r²SCAN run on PdAg4Au3 (space group C2/m) finished: absorptive part ε_2 of the interband dielectric function averaged from 800 to 2500 nm = 15
GGA-PBEsol run on SrIrCuZn (space group R3m), (11-20) surface, 10.7 Å film finished: near-Fermi-level density of states (DOS, window half-width ≈ 0.2 eV) = 0.435 states/eV per atom
r2SCAN with HSE06 band edges run on InAlN2 (space group Pna21), N_In finished: PL band width W(300 K) for hole capture by the +1 state = 0.50 eV
r²SCAN run on Ni2Pt3 (space group R-3m) finished: avg. Bader charge (Ni) = 0.44 e, avg. Bader charge (Pt) = -0.30 e